DFT results

r²SCAN gives Ti$_2$Rh$_3$Zn$_2$ (space group No. 12) a reflectivity for light of wavelength 450 nm of 52 %, a reflectivity for light of wavelength 550 nm of 49 %, a reflectivity for light of wavelength 633 nm of 51 % and a reflectivity for light of wavelength 650 nm of 51 %. r²SCAN gives Cu$_2$ZnMnS$_4$ (space group No. 121) a reflectivity for light of wavelength 450 nm of 22 %, a reflectivity for light of wavelength 550 nm of 12 %, a reflectivity for light of wavelength 633 nm of 4 % and a reflectivity for light of wavelength 650 nm of 3 %. r²SCAN gives Hf2TaAl (space group P4/mmm) a reflectivity for light of wavelength 450 nm of 52 %, a reflectivity for light of wavelength 550 nm of 47 %, a reflectivity for light of wavelength 633 nm of 47 % and a reflectivity for light of wavelength 650 nm of 48 %. r²SCAN gives Sc$_2$MgCBi (space group No. 123) a reflectivity for light of wavelength 450 nm of 45 %, a reflectivity for light of wavelength 550 nm of 42 %, a reflectivity for light of wavelength 633 nm of 40 % and a reflectivity for light of wavelength 650 nm of 40 %. r²SCAN predicts that Zr2Ag3Al2 (space group Cmmm) has a reflectivity for light of wavelength 450 nm of 54 %, a reflectivity for light of wavelength 550 nm of 57 %, a reflectivity for light of wavelength 633 nm of 59 % and a reflectivity for light of wavelength 650 nm of 59 %. r²SCAN gives FeCoIrZn (space group No. 216) a reflectivity for light of wavelength 450 nm of 58 %, a reflectivity for light of wavelength 550 nm of 67 %, a reflectivity for light of wavelength 633 nm of 60 % and a reflectivity for light of wavelength 650 nm of 60 %. r²SCAN predicts that LaAsO (space group No. 11) has a reflectivity for light of wavelength 450 nm of 28 %, a reflectivity for light of wavelength 550 nm of 21 %, a reflectivity for light of wavelength 633 nm of 18 % and a reflectivity for light of wavelength 650 nm of 19 %. r2SCAN+rVV10 gives Pr$_2$Bi (space group No. 139) a reflectivity for light of wavelength 450 nm of 41 %, a reflectivity for light of wavelength 550 nm of 44 %, a reflectivity for light of wavelength 633 nm of 40 % and a reflectivity for light of wavelength 650 nm of 39 %. r²SCAN predicts that Y2In2Ga (space group C2/m) has a reflectivity for light of wavelength 450 nm of 49 %, a reflectivity for light of wavelength 550 nm of 53 %, a reflectivity for light of wavelength 633 nm of 52 % and a reflectivity for light of wavelength 650 nm of 51 %. r2SCAN+rVV10 predicts that PtTeCl (space group No. 131) has a reflectivity for light of wavelength 450 nm of 47 %, a reflectivity for light of wavelength 550 nm of 52 %, a reflectivity for light of wavelength 633 nm of 51 % and a reflectivity for light of wavelength 650 nm of 51 %. r²SCAN predicts that MgPt2Cu (space group P4/mmm) has a reflectivity for light of wavelength 450 nm of 55 %, a reflectivity for light of wavelength 550 nm of 57 %, a reflectivity for light of wavelength 633 nm of 60 % and a reflectivity for light of wavelength 650 nm of 59 %. r²SCAN gives Th$_2$MgRuTl (space group No. 11) a reflectivity for light of wavelength 450 nm of 55 %, a reflectivity for light of wavelength 550 nm of 59 %, a reflectivity for light of wavelength 633 nm of 59 % and a reflectivity for light of wavelength 650 nm of 59 %. r²SCAN predicts that full-Heusler Co$_2$HfGa has a reflectivity for light of wavelength 450 nm of 48 %, a reflectivity for light of wavelength 550 nm of 44 %, a reflectivity for light of wavelength 633 nm of 46 % and a reflectivity for light of wavelength 650 nm of 47 %. r²SCAN predicts that HfAg$_4$ (space group No. 87) has a reflectivity for light of wavelength 450 nm of 52 %, a reflectivity for light of wavelength 550 nm of 55 %, a reflectivity for light of wavelength 633 nm of 62 % and a reflectivity for light of wavelength 650 nm of 62 %. r²SCAN gives YRh$_2$P$_2$ (space group No. 129) a reflectivity for light of wavelength 450 nm of 44 %, a reflectivity for light of wavelength 550 nm of 47 %, a reflectivity for light of wavelength 633 nm of 47 % and a reflectivity for light of wavelength 650 nm of 49 %. r²SCAN predicts that Y$_3$RuAg (space group No. 12) has a reflectivity for light of wavelength 450 nm of 50 %, a reflectivity for light of wavelength 550 nm of 49 %, a reflectivity for light of wavelength 633 nm of 50 % and a reflectivity for light of wavelength 650 nm of 51 %.